Q: What does r2SCAN+rVV10 give for triclinic C19H15NO3S [P-1, No. 2]?
A: The quadrupole coupling size (S) is 48.2 MHz and the highest NQR line (S) is 25.5 MHz.

Task: estimate the r2SCAN meta-GGA result for Nd2GeB2O8 [Pbcn].
Answer: quadrupole coupling size (B) 0.623 MHz and highest NQR line (B) 0.318 MHz

Task: estimate the r2SCAN meta-GGA result for orthorhombic Zr2CoGe [Pmn21, No. 31].
Answer: quadrupole coupling size (Ge) 16.5 MHz and highest NQR line (Ge) 2.58 MHz

Task: estimate the r2SCAN+rVV10 result for C10H8N12O2Zn2 [C2/c].
Answer: quadrupole coupling size (O) 8.38 MHz and highest NQR line (O) 2.26 MHz

Q: What does r2SCAN meta-GGA give for hexagonal BaCuZn [P63/mmc, No. 194]?
A: The quadrupole coupling size (Cu) is 22.1 MHz, the highest NQR line (Cu) is 11.0 MHz, the field gradient Vzz (Zn) is 6.67 ×10²¹ V/m², the field gradient's asymmetry (Zn) is 0.00, the quadrupole coupling size (Zn) is 19.7 MHz and the highest NQR line (Zn) is 5.90 MHz.

Task: estimate the r2SCAN meta-GGA result for hexagonal Co2ZrSn [P63/mmc, No. 194].
Answer: quadrupole coupling size (Zr) 8.44 MHz, highest NQR line (Zr) 2.50 MHz, field gradient Vzz (Sn) 14.1 ×10²¹ V/m² and field gradient's asymmetry (Sn) 0.01

Task: estimate the r2SCAN meta-GGA result for rhombohedral Gd6TcO12 [R-3, No. 148].
Answer: quadrupole coupling size (Tc) 37.6 MHz and highest NQR line (Tc) 6.26 MHz

Task: estimate the r2SCAN+U result for monoclinic Cs2LiVF6 [C2/m, No. 12].
Answer: quadrupole coupling size (Li) 0.112 MHz, highest NQR line (Li) 0.057 MHz, field gradient Vzz (V) -8.61 ×10²¹ V/m², field gradient's asymmetry (V) 0.71, quadrupole coupling size (V) 10.8 MHz and highest NQR line (V) 2.20 MHz

Q: What does r2SCAN meta-GGA give for NaTcRhP2 [I-4m2]?
A: The quadrupole coupling size (Tc) is 12.9 MHz, the highest NQR line (Tc) is 2.15 MHz, the field gradient Vzz (Rh) is 5.18 ×10²¹ V/m², the field gradient's asymmetry (Rh) is 0.00, the field gradient Vzz (P) is -4.55 ×10²¹ V/m² and the field gradient's asymmetry (P) is 0.83.

Q: What does r2SCAN meta-GGA give for K2Zn(SeO4)2·6H2O [P21/c]?
A: The quadrupole coupling size (Zn) is 12.2 MHz, the highest NQR line (Zn) is 3.65 MHz, the field gradient Vzz (Se) is -1.65 ×10²¹ V/m² and the field gradient's asymmetry (Se) is 0.66.

Task: estimate the r2SCAN+rVV10 result for triclinic C7H13ClN2O [P-1, No. 2].
Answer: quadrupole coupling size (Cl) 5.97 MHz and highest NQR line (Cl) 3.12 MHz

Task: estimate the r2SCAN meta-GGA result for hexagonal Ba2Zn2As2O [P63/mmc, No. 194].
Answer: quadrupole coupling size (As) 110 MHz, highest NQR line (As) 55.0 MHz, field gradient Vzz (O) 10.6 ×10²¹ V/m², field gradient's asymmetry (O) 0.00, quadrupole coupling size (O) 6.58 MHz and highest NQR line (O) 1.97 MHz